Compound; Space group; Functional; Result
monoclinic K3LaF7; Cm; r²SCAN; "EFG Vzz (La) 6.72 ×10²¹ V/m²; EFG asymmetry parameter η at the La site 0.39; unsigned quadrupole coupling constant (QCC) of La 33.5 MHz; highest La NQR frequency 7.06 MHz"
tetragonal LaIrBN; P4/nmm; r²SCAN; "EFG Vzz (La) -10.4 ×10²¹ V/m²; EFG asymmetry parameter η at the La site 0.00; unsigned quadrupole coupling constant (QCC) of La 52.0 MHz; highest La NQR frequency 11.1 MHz; EFG asymmetry parameter η at the B site 0.00"
rhombohedral Sr3LaY3Te8; R-3m; r²SCAN+rVV10; "EFG Vzz (Sr) 0.93 ×10²¹ V/m²; EFG asymmetry parameter η at the Sr site 0.26; unsigned quadrupole coupling constant (QCC) of Sr 6.85 MHz; highest Sr NQR frequency 1.14 MHz; EFG Vzz (La) 0.43 ×10²¹ V/m²; EFG asymmetry parameter η at the La site 0.00"
orthorhombic Tb2RuB6; Pbam; r²SCAN; "EFG Vzz (Ru) -3.10 ×10²¹ V/m²; EFG asymmetry parameter η at the Ru site 0.28; unsigned quadrupole coupling constant (QCC) of Ru 34.5 MHz; highest Ru NQR frequency 10.2 MHz"
ScMgGaAl; Pmmm; r²SCAN; "EFG Vzz (Al) -2.26 ×10²¹ V/m²; EFG asymmetry parameter η at the Al site 0.84; unsigned quadrupole coupling constant (QCC) of Al 8.01 MHz; highest Al NQR frequency 2.18 MHz"
tetragonal La2NbPt3Si4; P-4m2; r²SCAN; "EFG Vzz (La) 2.28 ×10²¹ V/m²; EFG asymmetry parameter η at the La site 0.71; unsigned quadrupole coupling constant (QCC) of La 11.4 MHz; highest La NQR frequency 2.31 MHz; EFG Vzz (Nb) 1.29 ×10²¹ V/m²; EFG asymmetry parameter η at the Nb site 0.00"
tetragonal Na2MnGeSe4; I-4; r²SCAN+rVV10; "EFG Vzz (Mn) 4.74 ×10²¹ V/m²; EFG asymmetry parameter η at the Mn site 0.00; unsigned quadrupole coupling constant (QCC) of Mn 37.9 MHz; highest Mn NQR frequency 11.4 MHz; EFG Vzz (Ge) 2.62 ×10²¹ V/m²; EFG asymmetry parameter η at the Ge site 0.00"
trigonal CsRb2At3; P-3m1; r²SCAN+rVV10; "EFG Vzz (Cs) -1.68 ×10²¹ V/m²; EFG asymmetry parameter η at the Cs site 0.00; unsigned quadrupole coupling constant (QCC) of Cs 0.139 MHz; highest Cs NQR frequency 0.030 MHz; EFG Vzz (Rb) 0.36 ×10²¹ V/m²; EFG asymmetry parameter η at the Rb site 0.00"
hexagonal SrCu2Al; P6_3/mmc; r²SCAN; "EFG Vzz (Sr) -8.24 ×10²¹ V/m²; EFG asymmetry parameter η at the Sr site 0.00; unsigned quadrupole coupling constant (QCC) of Sr 60.8 MHz; highest Sr NQR frequency 10.1 MHz; EFG Vzz (Cu) 6.11 ×10²¹ V/m²; EFG asymmetry parameter η at the Cu site 0.00"
Sr2CaRh3O8; R3m; r²SCAN; "EFG Vzz (Ca) 0.81 ×10²¹ V/m²; EFG asymmetry parameter η at the Ca site 0.00; unsigned quadrupole coupling constant (QCC) of Ca 0.795 MHz; highest Ca NQR frequency 0.170 MHz; EFG Vzz (Rh) 5.25 ×10²¹ V/m²; EFG asymmetry parameter η at the Rh site 0.17"
Ca2Al; Pnma; r²SCAN; "EFG Vzz (Al) 2.18 ×10²¹ V/m²; EFG asymmetry parameter η at the Al site 0.68; unsigned quadrupole coupling constant (QCC) of Al 7.73 MHz; highest Al NQR frequency 2.16 MHz"
orthorhombic VMnB3; Cmcm; r²SCAN; "EFG Vzz (V) 1.90 ×10²¹ V/m²; EFG asymmetry parameter η at the V site 0.02; unsigned quadrupole coupling constant (QCC) of V 2.39 MHz; highest V NQR frequency 0.511 MHz; EFG Vzz (Mn) -1.08 ×10²¹ V/m²; EFG asymmetry parameter η at the Mn site 0.48"
Rb2NbI2Cl4; Fmmm; r²SCAN+rVV10; "EFG Vzz (Rb) 1.76 ×10²¹ V/m²; EFG asymmetry parameter η at the Rb site 0.44; unsigned quadrupole coupling constant (QCC) of Rb 5.67 MHz; highest Rb NQR frequency 2.93 MHz; EFG Vzz (Nb) -7.45 ×10²¹ V/m²; EFG asymmetry parameter η at the Nb site 0.97"
monoclinic Eu2O2(SO4); C2/c; r²SCAN; "EFG Vzz (S) 0.81 ×10²¹ V/m²; EFG asymmetry parameter η at the S site 0.02; unsigned quadrupole coupling constant (QCC) of S 1.35 MHz; highest S NQR frequency 0.677 MHz"
orthorhombic Sc3PtC4; Immm; r²SCAN; EFG Vzz (C) -1.60 ×10²¹ V/m²
Cu3MgFe2O8; R-3m; r²SCAN+U; "EFG Vzz (Cu) -7.59 ×10²¹ V/m²; EFG asymmetry parameter η at the Cu site 0.08; unsigned quadrupole coupling constant (QCC) of Cu 40.4 MHz; highest Cu NQR frequency 20.2 MHz; EFG Vzz (Mg) -0.32 ×10²¹ V/m²; EFG asymmetry parameter η at the Mg site 0.00"
CeCrSbO6; P-31c; r²SCAN+U; "EFG Vzz (Cr) 0.48 ×10²¹ V/m²; EFG asymmetry parameter η at the Cr site 0.03; unsigned quadrupole coupling constant (QCC) of Cr 1.75 MHz; highest Cr NQR frequency 0.875 MHz; EFG Vzz (Sb) 3.58 ×10²¹ V/m²; EFG asymmetry parameter η at the Sb site 0.01"
Na(H2S)(SeH); C2/m; r²SCAN+rVV10; "EFG Vzz (S) -16.3 ×10²¹ V/m²; EFG asymmetry parameter η at the S site 0.68; unsigned quadrupole coupling constant (QCC) of S 27.3 MHz; highest S NQR frequency 14.7 MHz"
triclinic K2SnSi6O15; P-1; r²SCAN; "EFG Vzz (K) -1.29 ×10²¹ V/m²; EFG asymmetry parameter η at the K site 0.90; unsigned quadrupole coupling constant (QCC) of K 1.88 MHz; highest K NQR frequency 1.06 MHz; EFG Vzz (Sn) 2.69 ×10²¹ V/m²; EFG asymmetry parameter η at the Sn site 0.04"
BaSrNi2; Amm2; r²SCAN; "EFG Vzz (Ba) -6.56 ×10²¹ V/m²; EFG asymmetry parameter η at the Ba site 0.70; unsigned quadrupole coupling constant (QCC) of Ba 37.4 MHz; highest Ba NQR frequency 20.2 MHz; EFG Vzz (Sr) -5.03 ×10²¹ V/m²; EFG asymmetry parameter η at the Sr site 0.29"
Zn2Si2As3P; C2; r²SCAN; "EFG Vzz (P) -5.43 ×10²¹ V/m²; EFG asymmetry parameter η at the P site 0.88"
orthorhombic Sc3NiZn; Cmcm; r²SCAN; "EFG Vzz (Ni) 0.70 ×10²¹ V/m²; EFG asymmetry parameter η at the Ni site 0.25; unsigned quadrupole coupling constant (QCC) of Ni 2.76 MHz; highest Ni NQR frequency 1.39 MHz; EFG Vzz (Zn) -1.11 ×10²¹ V/m²; EFG asymmetry parameter η at the Zn site 0.02"
LaNiCuGaSn; P4/nmm; r²SCAN; "EFG Vzz (Ga) 0.81 ×10²¹ V/m²; EFG asymmetry parameter η at the Ga site 0.00; unsigned quadrupole coupling constant (QCC) of Ga 3.33 MHz; highest Ga NQR frequency 1.67 MHz; EFG Vzz (Sn) 2.88 ×10²¹ V/m²; EFG asymmetry parameter η at the Sn site 0.00"
orthorhombic Sc3AsSe2; Immm; r²SCAN; "EFG Vzz (As) 2.42 ×10²¹ V/m²; EFG asymmetry parameter η at the As site 0.21; unsigned quadrupole coupling constant (QCC) of As 18.2 MHz; highest As NQR frequency 9.17 MHz; EFG Vzz (Se) -1.77 ×10²¹ V/m²; EFG asymmetry parameter η at the Se site 0.33"
AmOCl; P4/nmm; r²SCAN; "EFG Vzz (O) -1.31 ×10²¹ V/m²; EFG asymmetry parameter η at the O site 0.00; unsigned quadrupole coupling constant (QCC) of O 0.813 MHz; highest O NQR frequency 0.244 MHz; EFG Vzz (Cl) -1.03 ×10²¹ V/m²; EFG asymmetry parameter η at the Cl site 0.00"
orthorhombic Cr5MnRh6; Cmmm; r²SCAN; "EFG Vzz (Mn) -0.88 ×10²¹ V/m²; EFG asymmetry parameter η at the Mn site 0.17; unsigned quadrupole coupling constant (QCC) of Mn 7.03 MHz; highest Mn NQR frequency 2.10 MHz"
ZrTe; P-6m2; r²SCAN; "EFG Vzz (Zr) 1.20 ×10²¹ V/m²; EFG asymmetry parameter η at the Zr site 0.00; unsigned quadrupole coupling constant (QCC) of Zr 5.12 MHz; highest Zr NQR frequency 1.53 MHz; EFG Vzz (Te) 3.02 ×10²¹ V/m²; EFG asymmetry parameter η at the Te site 0.00"
Rb2InSb2; C2/m; r²SCAN+rVV10; "EFG Vzz (In) 2.68 ×10²¹ V/m²; EFG asymmetry parameter η at the In site 0.85; unsigned quadrupole coupling constant (QCC) of In 49.9 MHz; highest In NQR frequency 7.81 MHz"
orthorhombic Eu2Pb; Pnma; r²SCAN; "EFG Vzz (Pb) 8.61 ×10²¹ V/m²; EFG asymmetry parameter η at the Pb site 0.27"
LaZn3As3; Ama2; r²SCAN; "EFG Vzz (La) 3.24 ×10²¹ V/m²; EFG asymmetry parameter η at the La site 0.03; unsigned quadrupole coupling constant (QCC) of La 16.1 MHz; highest La NQR frequency 3.46 MHz"
monoclinic Fe4Rh2Pd2Pt; C2/m; r²SCAN; "EFG Vzz (Rh) -1.17 ×10²¹ V/m²; EFG Vzz (Pd) 1.59 ×10²¹ V/m²; EFG asymmetry parameter η at the Pd site 0.02; unsigned quadrupole coupling constant (QCC) of Pd 25.3 MHz; highest Pd NQR frequency 7.60 MHz"
La3Pt4Ga4; Immm; r²SCAN; "EFG Vzz (Ga) 5.54 ×10²¹ V/m²; EFG asymmetry parameter η at the Ga site 0.49; unsigned quadrupole coupling constant (QCC) of Ga 22.9 MHz; highest Ga NQR frequency 11.9 MHz"